| crystal | space group | method | result |
|---|---|---|---|
| triclinic Ru3(CO)6Cl6·8H2O | No. 2 | r2SCAN+rVV10 | electron density of states mass 11 m_e; effective density of conduction states at 300 K 8.6e+20 per cm³; distance to the next conduction band 0.00 eV; hole density of states mass 18 m_e; effective density of valence states at 300 K 1.9e+21 per cm³; distance to the next valence band 0.16 eV |
| rhombohedral FeSc7Br12 | No. 148 | r2SCAN+rVV10 | electron density of states mass 7.4 m_e; effective density of conduction states at 300 K 5e+20 per cm³; distance to the next conduction band of its spin 0.01 eV; hole mass 3.2 m_e; hole density of states mass 3.7 m_e; effective density of valence states at 300 K 1.8e+20 per cm³ |
| Rb2CdO2 | Pbcn | r2SCAN meta-GGA | electron density of states mass 0.39 m_e; effective density of conduction states at 300 K 6e+18 per cm³; distance to the next conduction band 1.21 eV; hole mass 7.9 m_e; hole density of states mass 12 m_e; effective density of valence states at 300 K 1e+21 per cm³ |
| monoclinic C13H9CoN5O5 | No. 15 | r2SCAN+rVV10 | electron density of states mass 7.2 m_e; effective density of conduction states at 300 K 4.9e+20 per cm³; distance to the next conduction band of its spin 0.00 eV; distance to the conduction bottom of the other spin 0.52 eV; hole mass 44 m_e; hole density of states mass 10 m_e |